Calculated properties

Ac2PuH8 (actinium plutonium hydride) (Immm, #71) / r²SCAN / electric field gradient V_zz at Ac -5.65 ×10²¹ V/m² / Ac quadrupolar asymmetry parameter η_Q 0.15
Cs2LiIr(CN)6 (Fm-3m) / r²SCAN / electric field gradient V_zz at Cs 0.00 ×10²¹ V/m² / electric field gradient V_zz at Li 0.00 ×10²¹ V/m² / electric field gradient V_zz at Ir 0.00 ×10²¹ V/m² / electric field gradient V_zz at C -5.23 ×10²¹ V/m² / C quadrupolar asymmetry parameter η_Q 0.00 / electric field gradient V_zz at N -8.04 ×10²¹ V/m²